DFT results

We ran DFT (r2SCAN) on Ni2IrAu (P4/mmm) and found that its magnetic moment is 0.0 μ_B/atom.
We ran DFT (r2SCAN) on Fe2RhPd5 (Pbam) and found that its magnetic moment is 1.2 μ_B/atom.